compound & space group & system & theory & remark & result \\
\hline
ordered Hg0.75Cd0.25Te & P-43m & - & r2SCAN+rVV10 & - & D_calc 7.31 g/cc; decomposition energy ΔEd (compound minus competing phases) 4 meV per atom; cohesive energy 1.92 eV atom⁻¹ \\
GaRuMn2 & P4/mmm & - & LDA & - & density of states N(E) averaged over approximately EF ± 0.4 eV 0.804 states/eV per atom; maximum local spin moment 2.825 μ_B \\
CsNpI6 & R-3m & - & r2SCAN+U & - & D(EF) 0.43 per eV per atom \\
TmRuGa3 & Pm-3m & - & r²SCAN & - & volume-normalised absorption cross-section of a small spherical particle in water over 400–700 nm 13 μm²/μm³; volume-normalised absorption cross-section of a small spherical particle in water over 700–1350 nm 4.8 μm²/μm³ \\
CoNaHP2O7 & P1 & - & r2SCAN+U shifted to the HSE06 gap & - & refractive index n at 46° from [100] (λ = 589 nm) 1.62; index of refraction at 589 nm for light polarized 21° from the c-axis 1.63; refractive index n at 47° from [100] (λ = 589 nm) 1.67 \\
TlPb2PuBr8 & P2/m & - & r2SCAN+U & - & average QTAIM atomic volume of Tl 32.8 Å³; average QTAIM atomic volume of Pb 26.5 Å³; average QTAIM atomic volume of Pu 21.8 Å³; average QTAIM atomic volume of Br 41.9 Å³ \\
SnMg2S4 & Pnma & Sn-on-S antisite, site 8d at 0.17 0.5 0.24 & HSE & - & transition level (4+/3+) above Ev 0.10 eV; transition level (4+/3+) below Ec 3.14 eV; triple donor level (3+/2+) above Ev 0.72 eV; triple donor level (3+/2+) below Ec 2.52 eV; double donor level (2+/+) above Ev 2.05 eV; double donor level (2+/+) below Ec 1.19 eV \\
Mn3Nb2Sc & P4/mmm & - & LDA & - & magnetic moment 0.38 μB per atom \\
YPS4 & C2/m & - & r2SCAN+rVV10 shifted to the HSE06 gap & - & calculated absorption onset energy minus bandgap 0.42 eV; direct absorption edge (α = 10 μm⁻¹) 3.76 eV; α at 589 nm (direct transitions only) 0.00 per μm; photovoltaic efficiency limit of a 0.5 μm film from direct optical transitions 4.5 % \\
AuGaS2 & R-3m & - & r2SCAN+D3(BJ) & - & V/N 19.8 Å³ per atom \\
ordered FrBr0.4I0.6 & C2/m & (110) surface, 10.1 Å film & HSE12 & - & calculated min. direct gap 4.546 eV \\
Ca2SiB2O7 & P-421m & (201) surface, ending in 2 O over O, from the bulk band edges & HSE & - & surface electron affinity (EA) -0.01 eV \\
AgPdMg2 & P4/mmm & - & GGA-PBEsol & - & E_f -0.47 eV atom⁻¹ \\
Cs2GeI2Cl4 & I4/mmm & - & r2SCAN+rVV10 & - & ab-plane hole mass 2.0 m0; effective mass of holes in the c direction 0.85 m0 \\
NH4CsF2 & Pnma & S dopant on a F site, site 4c at 0.26 0.25 0.5 & r2SCAN with HSE06 band edges & further charges may be stable & ZPL (h⁺ capture at q = -1) 4.33 eV; relaxation energy for hole capture in charge state -1 1.38 eV; average phonon energy ⟨ħω⟩ for hole trapping at a defect of charge -1 139 meV; classical activation barrier to radiationless hole capture at a centre of charge -1 1.57 eV; luminescence peak if a centre of charge -1 captures a hole radiatively 2.95 eV; luminescence band width at 300 K for capture of a hole by the defect with charge -1 1.04 eV \\
In2CuAsTe2 & I-4m2 & (100) surface, In2CuAsTe2-terminated, with In2CuAsTe2 beneath, from the bulk band edges & HSE & - & surface electron affinity (EA) 4.43 eV \\
Ga8NiMg2 & P4/mmm & - & r²SCAN & - & D(EF) 0.32 per eV per atom \\
germania (GeO2) & Ama2 & - & r²SCAN & - & C11 87.1 GPa; C12 21.9 GPa; C13 8.1 GPa; C22 55.6 GPa; C23 14.3 GPa; C33 52.3 GPa \\
CaH2P2O7 & C2/c & - & r²SCAN & - & F_vib(50 K) 128 meV per atom; F_vib(100 K) 126 meV per atom; F_vib(200 K) 119 meV per atom; F_vib(298 K) 107 meV per atom; F_vib(600 K) 41 meV per atom; F_vib(1000 K) -93 meV per atom \\
PtPbO4 & C2/m & - & r2SCAN+rVV10 shifted to the HSE06 gap & - & refractive index n (λ → ∞) 2.75; high-frequency dielectric constant 7.56; refractive index at 589 nm 3.03; long-wavelength birefringence 0.736; optical anisotropy Δn (589 nm) 0.981; direct absorption edge (α = 1 μm⁻¹) 2.58 eV \\
La8CoGa2 & C2/m & - & r²SCAN & - & resistivity–mean free path product along the worst axis 42.4 ×10⁻¹⁶ Ω m²; charge-current spin polarization Pj 10 % \\
Mo2Si2O7 & P21/c & double counting: following, bands: r2scan, kelvin: 600 & r2SCAN+DMFT at 600 K & - & minimum of the magnetic-ion character at the VBM and at the CBM (DMFT, 0 if gapless or if the gap is set by a wide band) 85 % \\
BaAl2Ge2 & I4/mmm & - & HSE & - & calculated electronic band gap 0.00 eV \\
IrCoLa & Imma & - & HSE & - & lowest Γ-point phonon frequency excluding acoustic modes (imaginary reported as negative) 69.08 1/cm \\